Calculations on ScGa3N4 (space group Cm) with DFT-r2SCAN (remark: signs depend on the cell's orientation) yield an ionic contribution to the clamped EO tensor element r$_{23}$ of -0.52 pm/V, an ionic contribution to the clamped EO tensor element r$_{42}$ of -0.43 pm/V, an ionic contribution to the clamped EO tensor element r$_{13}$ of -0.14 pm/V, an ionic contribution to the clamped EO tensor element r$_{51}$ of -0.19 pm/V, an ionic contribution to the clamped EO tensor element r$_{53}$ of -0.43 pm/V and an ionic contribution to the clamped EO tensor element r$_{31}$ of -0.32 pm/V.